With r2SCAN meta-GGA, we obtain for monoclinic Hg(BF4)F [C2/c] a volume of the conventional unit cell (Z = 4) of 417.2 Å³. With r2SCAN+rVV10, we obtain for monoclinic Cd3O2Cl2 [P21/c] a volume of the conventional unit cell of 255.1 Å³ and a number of formula units Z of 2. Calculations on ZnHfO3 [R3c] with DFT-LDA yield a volume of the conventional unit cell (hexagonal axes) of 332.3 Å³ and a number of formula units Z of 6. Calculations on rhombohedral Bi3SbS2Te4 [R3m] with HSE06+D3 yield a volume of the conventional unit cell (hexagonal axes) of 928.8 Å³, a number of atoms in the cell of 30 and a volume per atom of 30.96 Å³.